{"compound": "Mn2Au", "space_group": "I4/mmm", "method": "OFR2", "volume of the conventional unit cell [Å³]": 88.02, "number of atoms in the cell": 6}
{"compound": "CdGa3", "space_group": "Cmmm", "method": "r2SCAN", "remark": "doubtful: it relaxed to a cell whose proportions differ from the given one's by over 8%", "volume of the conventional unit cell [Å³]": 153.2, "number of formula units Z": 2, "volume per atom [Å³]": 19.15}
{"compound": "GeNb3C3Sn", "space_group": "R3m", "method": "r2SCAN", "volume of the conventional unit cell (hexagonal axes) [Å³]": 394.7, "number of formula units Z": 3}
{"compound": "PbSi5N8", "space_group": "R-3m", "method": "PBE", "volume of the conventional unit cell (hexagonal axes, 42 atoms) [Å³]": 405.0}
{"compound": "Cs2PdBr4F2", "space_group": "I4/mmm", "method": "r2SCAN+rVV10", "volume of the conventional unit cell [Å³]": 539.5, "number of formula units Z": 2}
{"compound": "(NO)2(B2F7)(BF4)", "space_group": "C2", "method": "r2SCAN+rVV10", "volume of the conventional unit cell (36 atoms) [Å³]": 467.3, "volume per atom [Å³]": 12.98}
{"compound": "Sr2LaFeO6", "space_group": "Fm-3m", "method": "HSE06", "remark": "not the ground state", "volume of the conventional unit cell (Z = 4) [Å³]": 561.6}
{"compound": "Cd3Zn3Te5Se", "space_group": "Cm", "method": "rVV10", "volume of the conventional unit cell [Å³]": 752.0, "number of atoms in the cell": 24}
{"compound": "Hf2Ni2GaSb", "space_group": "I-42d", "method": "r2SCAN", "volume of the conventional unit cell (Z = 4) [Å³]": 423.9}
{"compound": "LaSm2SbO7", "space_group": "Cmcm", "method": "r2SCAN", "volume of the conventional unit cell [Å³]": 636.2, "number of atoms in the cell": 44}
{"compound": "CaC2", "space_group": "I4/mmm", "method": "AM05", "volume of the conventional unit cell (Z = 2) [Å³]": 93.66, "volume per atom [Å³]": 15.61}
{"compound": "Cd8SeTe7", "space_group": "Fmm2", "method": "PBEsol", "volume of the conventional unit cell [Å³]": 2146, "number of formula units Z": 4, "volume per atom [Å³]": 33.53}
{"compound": "Ca3Mg2Au2P4", "space_group": "P-3m1", "method": "r2SCAN", "volume of the conventional unit cell (11 atoms) [Å³]": 233.2}
{"compound": "ZrSn3S5Te3", "space_group": "P3m1", "method": "r2SCAN+D3(BJ)", "volume of the conventional unit cell [Å³]": 315.5, "number of formula units Z": 1}
{"compound": "CaPtGeSi2", "space_group": "I4mm", "method": "PBEsol", "volume of the conventional unit cell [Å³]": 181.2, "number of formula units Z": 2, "volume per atom [Å³]": 18.12}
{"compound": "HfZr2O3", "space_group": "P-62c", "method": "PBEsol", "volume of the conventional unit cell [Å³]": 149.4, "number of atoms in the cell": 12}